| crystal | space group | theory | result |
|---|---|---|---|
| Ag2GeS2Se2Sr | C2 | r2SCAN | shear modulus 16.0 GPa; Young's modulus 42.7 GPa; Poisson ratio 0.34; density 5.13 g/cm³; hydrostatic bulk modulus 40.4 GPa; universal anisotropy index 0.70 |
| Cu4Si2Y | Cmmm | r2SCAN | shear modulus 68 GPa; Young's modulus 173 GPa |